Simulation summary

isotropic Eliashberg theory in r²SCAN predicts that ThB12 [Fm-3m] has a superconducting Tc within the isotropic approximation to Eliashberg theory of 0.0 K.

isotropic Eliashberg theory in r²SCAN predicts that orthorhombic Sc3SiS2 [Immm, orthorhombic] has a superconducting Tc within the isotropic approximation to Eliashberg theory of 0.0 K.

Eliashberg theory (on r²SCAN's linear response, with PBEsol's spin-orbit correction) gives hexagonal Pd6Te5Se [P-62m, hexagonal] (spin-orbit: if heavy) a superconducting Tc within the isotropic approximation to Eliashberg theory of 4.4 K, a superconducting transition temperature from anisotropic Eliashberg theory in r2SCAN, including any correction for spin-orbit coupling of 4.8 K, a total EPC strength of 0.88, an α²F-weighted log-average phonon energy from r2SCAN, including any correction for SOC of 8.6 meV, a r2SCAN electronic specific heat coefficient γ, including any spin-orbit correction of 31.79 mJ/(mol K²) and a r2SCAN London penetration depth λL in the clean limit, including any SOC correction of 61 nm.

isotropic Eliashberg theory in PBEsol predicts that LiInGa2 [P4/mmm] has a superconducting Tc within the isotropic approximation to Eliashberg theory of 4.4 K.

isotropic Eliashberg theory in PBEsol predicts that hexagonal TiVSnC [P63mc, hexagonal] has a superconducting Tc within the isotropic approximation to Eliashberg theory of 0.7 K.

isotropic Eliashberg theory in r²SCAN predicts that hexagonal NbAl5 [P6322, hexagonal] has a superconducting Tc within the isotropic approximation to Eliashberg theory of 13.8 K.